α-VO(SO4) (space group #85), 300 K | r2SCAN+U+rVV10 | lattice thermal conductivity within one 100 nm grain (a): 12 W/(m K) | lattice thermal conductivity within one 100 nm grain (b): 12 W/(m K) | lattice thermal conductivity within one 100 nm grain (c): 4.0 W/(m K)
Rb3LiSc2Cl9 (space group #164) | HSE06 | theoretical gap of one spin: 5.71 eV
HfZr2Ti2N5 (space group #71), neutral point defect Ti_Zr, 50-atom host supercell, chemical potentials taken from the elemental phases | AM05 (remark: doubtful: it includes the strain energy of another functional's geometry) | defect formation energy: 0.22 eV
Ag2HgGeSe3S (space group #8), electrons as charge carriers | HSE06 + spin-orbit coupling | Seebeck coefficient at 300 K (doping 1e+18 per cm³): -234 μV/K | Seebeck coefficient at 300 K (doping 1e+19 per cm³): -83 μV/K | Seebeck coefficient at 300 K (doping 1e+20 per cm³): -25 μV/K
AgAlTeSe (space group #24), excess electron self-trapped as a small polaron | r2SCAN+rVV10 (remark: no self-trapped carrier was found) | trapping energy: 0.00 eV
RhIrGa2 (space group Fm-3m) | r2SCAN | bulk modulus: 228 GPa
Mg3PdPt2 (space group Cmmm) | r2SCAN | states at Fermi level with spin-orbit coupling: 0.21 per eV per atom
SrAu6Zn3 (space group #14) | r2SCAN | states at Fermi level with spin-orbit coupling: 0.30 per eV per atom
RbMgMnTe3 (space group #11) | r2SCAN+rVV10 | energy of formation: -0.86 eV per atom
MgLaScCd (space group #216), +2% uniaxial deformation along [100] | HSE06 | lowest optical phonon at the zone centre (negative if imaginary): 93.66 cm⁻¹
C14H6CuN7 (space group #20) | r2SCAN+rVV10 shifted to the HSE06 gap | onset of direct absorption at 1 per μm: 3.36 eV | theoretical onset above band gap: 0.10 eV | onset of direct absorption at 10 per μm: 3.44 eV | direct absorption at 589 nm: 0.00 per μm | efficiency of an ideal solar cell 0.5 μm thick by direct absorption: 1.8 %
BaFePtRhO6 (space group #149), temperature: 300 | Boltzmann equation in PET-OMat, on a structure that the potential relaxed and DFT didn't | mean lattice thermal conductivity at 300 K by the Boltzmann equation in a learned potential: 3.41 W/(m K) | lattice thermal conductivity in its best direction at 300 K by the Boltzmann equation in a learned potential: 4.50 W/(m K) | lattice thermal conductivity in its worst direction at 300 K by the Boltzmann equation in a learned potential: 1.23 W/(m K) | ratio of the best direction's lattice thermal conductivity to the worst's at 300 K by the Boltzmann equation in a learned potential: 3.64 | mean lattice thermal conductivity with one isotope of each element at 300 K by the Boltzmann equation in a learned potential: 3.42 W/(m K) | mean width of the phonons, as a share of their frequency, at 300 K by the Boltzmann equation in a learned potential: 2.23 %